Simulation summary

trigonal Te(10-10)/tetragonal AlInAs2(001) [zincblende (100)] interface
functional: r2SCAN+rVV10
work of separation: 0.71 J/m²
shortest distance across: 2.66 Å
interface dipole: 0.21 eV

high-temperature BaGeO3(001)/cubic CaSe(100) interface
functional: r2SCAN+rVV10
work of separation: 0.58 J/m²
shortest distance across: 2.34 Å
interface dipole: -1.25 eV

orthorhombic RuB2(110)/monoclinic NdS2(100) interface
functional: r2SCAN+rVV10
remark: this method failed a lab check: work of separation
work of separation: 1.30 J/m²

CoAl(110) on W-ended W2B(001) (CuAl2 structure)
functional: r2SCAN+rVV10
work of separation: 5.05 J/m²
work of adhesion (at most twice the metal's surface energy): 5.05 J/m²
contact angle: 27 degrees
spacing: 2.18 Å

orthorhombic PtGe2(110)/orthorhombic Ag2SO4(011) interface
functional: r2SCAN+rVV10
remark: this method failed a lab check: work of separation
work of separation: 1.05 J/m²

orthorhombic YCuS2(100)/α-SrTa2O6(101) interface
functional: r2SCAN+rVV10
work of separation: 0.80 J/m²
shortest distance across: 2.29 Å
interface dipole: 2.48 eV

rhombohedral RbHoO2(10-14)/orthorhombic CsPbBr3(010) interface
functional: r2SCAN+rVV10
work of separation: 0.643 J/m²
shortest distance across: 2.23 Å
interface dipole: -1.84 eV

tetragonal Hf3Ge2(110)/cubic CsBr(110) interface
functional: r2SCAN+rVV10
remark: this method failed a lab check: work of separation
work of separation: 0.707 J/m²

face-centered cubic Pt(100)/cubic PdCu3(100) interface
functional: r2SCAN+rVV10
work of separation: 4.26 J/m²
shortest distance across: 2.47 Å
contact potential: 1.20 eV

fcc Cu(111)/orthorhombic NiSi(011) interface
functional: r2SCAN+rVV10
work of separation: 3.02 J/m²
shortest distance across: 2.20 Å
contact potential: 0.17 eV

CuAu(101) on ZrN(110) (rock salt structure)
functional: r2SCAN+rVV10
work of separation: 3.01 J/m²
work of adhesion (at most twice the metal's surface energy): 2.81 J/m²
contact angle: 0 degrees
spacing: 2.18 Å

Fm-3m CaF2(111) on Pnma YF3(101)
functional: r2SCAN+rVV10
work of separation: 0.874 J/m²
shortest distance across: 2.21 Å
interface dipole: -0.595 eV

cubic ZnTe(110)/hexagonal K3Bi(0001) interface
functional: r2SCAN+rVV10
work of separation: 0.18 J/m²
shortest distance across: 3.34 Å

rhombohedral Pt2Te3(0001)/cubic CoAl(111) interface, coincidence cell 3
functional: r2SCAN+rVV10
work of separation: 1.90 J/m²
shortest distance across: 2.36 Å
contact potential: 0.159 eV

tetragonal ZnSnAs2(110)/α-Ge3N4(10-10) interface
functional: r2SCAN+rVV10
work of separation: 1.43 J/m²
shortest distance across: 1.86 Å
interface dipole: -0.27 eV

orthorhombic ScAlO3(001)/rhombohedral GeTe(11-20) interface
functional: r2SCAN+rVV10
work of separation: 0.65 J/m²
shortest distance across: 1.94 Å
interface dipole: -0.57 eV

3C-Ag(111)/hexagonal Zr3Al3C5(0001) interface
functional: r2SCAN+rVV10
work of separation: 2.36 J/m²
shortest distance across: 2.53 Å
contact potential: 1.70 eV

Fm-3m TaN(100) on Fm-3m Ag(100)
functional: r2SCAN+rVV10
work of separation: 1.59 J/m²
shortest distance across: 2.53 Å
contact potential: -1.22 eV

orthorhombic Sr3GeO(100)/cubic SiGe(110) interface
functional: r2SCAN+rVV10
work of separation: 1.37 J/m²
shortest distance across: 3.20 Å

cubic RuAl(100)/cubic GaP(100) interface, coincidence cell 2
functional: r2SCAN+rVV10
remark: this method failed a lab check: work of separation
work of separation: 4.31 J/m²

hexagonal Hf(10-10)/tetragonal Ca3BN3(110) interface
functional: r2SCAN+rVV10
remark: this method failed a lab check: work of separation
work of separation: 2.16 J/m²

Cu3Au-type VIr3(111)/hexagonal close-packed Os(0001) interface
functional: r2SCAN+rVV10
work of separation: 6.61 J/m²
shortest distance across: 2.66 Å
contact potential: -0.03 eV

Pb(001) on top of La2O3(0001) (A-type sesquioxide type)
functional: r2SCAN+rVV10
remark: this method failed a lab check: a work of adhesion's change between two substrates
work of separation: 0.42 J/m²
work of adhesion (at most twice the metal's surface energy): 0.42 J/m²
contact angle: 96 degrees

rhombohedral Sr2NI(10-14)/cubic InAs(110) interface
functional: r2SCAN+rVV10
work of separation: 0.591 J/m²
shortest distance across: 2.19 Å
interface dipole: -1.22 eV

tetragonal BaTiO3(100)/trigonal La2O2S(01-11) interface, coincidence cell 2
functional: r2SCAN+rVV10
work of separation: 1.55 J/m²
shortest distance across: 1.94 Å
interface dipole: 1.03 eV

F-43m CdTe(111)B on R-3m Bi2Te3(0001)
functional: r2SCAN+rVV10
work of separation: 0.404 J/m²
shortest distance across: 3.16 Å

Mo(110) on top of YF3(001) (β-YF3 type)
functional: r2SCAN+rVV10
remark: this method failed a lab check: a work of adhesion's change between two substrates
work of separation: 0.920 J/m²
work of adhesion (at most twice the metal's surface energy): 0.916 J/m²
contact angle: 137 degrees

Cu(001) on top of BaF2(110) (fluorite type)
functional: r2SCAN+rVV10
remark: this method failed a lab check: a work of adhesion's change between two substrates
work of separation: 0.37 J/m²
work of adhesion (at most twice the metal's surface energy): 0.37 J/m²
contact angle: 145 degrees

face-centered cubic Al(110)/cubic Co2MnGa(110) interface
functional: r2SCAN+rVV10
work of separation: 3.58 J/m²
shortest distance across: 2.37 Å
contact potential: -0.547 eV

cubic SrS(100)/orthorhombic Al4CO4(010) interface
functional: r2SCAN+rVV10
work of separation: 0.510 J/m²
shortest distance across: 2.24 Å
interface dipole: -1.27 eV

trigonal SnS2(0001)/hexagonal WS2(0001) interface
functional: r2SCAN+rVV10
work of separation: 0.267 J/m²
shortest distance across: 3.45 Å
interface dipole: 0.0287 eV

cubic antiperovskite Ca3PN(100)/tetragonal Ca4As2O(001) interface, coincidence cell 2
functional: r2SCAN+rVV10
work of separation: 1.17 J/m²
shortest distance across: 2.22 Å
interface dipole: -0.148 eV